First-principles data

| formula | symmetry | case | theory | result |
|---|---|---|---|---|
| GdCuSnSe3 | No. 63 | - | r²SCAN | theoretical electronic band gap 1.27 eV |
| CaPt4Au8 | No. 139 | - | r²SCAN | lightness (L*) 78; a* coordinate in CIELAB color space 0.00; b* (CIELAB color) 4; chroma C* 4 |
| pyrochlore Y2Pt2O7 | - | electrons | r2SCAN + SOC | Seebeck coefficient S at T = 900 K and doping concentration 1e+18 cm⁻³ -709 uV/K; Seebeck coefficient S at T = 900 K and doping concentration 1e+19 cm⁻³ -511 uV/K; Seebeck coefficient S at T = 900 K and doping concentration 1e+20 cm⁻³ -314 uV/K; Seebeck coefficient S at T = 900 K and doping concentration 1e+21 cm⁻³ -133 uV/K |
| CuAl5Te8 | No. 111 | - | r2SCAN+rVV10 | Vzz at the Cu nucleus -1.14 ×10²¹ V/m²; (Vxx − Vyy)/Vzz at the Cu site 0.00; modulus of the copper nuclear quadrupole coupling e²Qq/h 6.05 MHz; highest nuclear quadrupole resonance frequency of copper 3.03 MHz |